DFT results

| Compound | Space group | Functional | Remark | ΔE (vs. P212121 phase) [meV atom⁻¹] |
|---|---|---|---|---|
| Ag₂Se | Pnma, no. 62 | HSE06 | doubtful: it includes the strain energy of another functional's geometry | 11.53 |